DFT results

* rubidium ditungstate (Rb2W2O7) in P2_1/c, #14: an independent-particle absorption spectrum (r2SCAN, shifted to HSE06's gap) optical birefringence at 589 nm 0.087, index of refraction at 589 nm 2.04, computed absorption onset relative to the band gap 0.63 eV
* Hg2GeO4 in Fddd, #70: an independent-particle absorption spectrum (r2SCAN, shifted to HSE06's gap) optical birefringence at 589 nm 0.178, index of refraction at 589 nm 2.16, computed absorption onset relative to the band gap 0.37 eV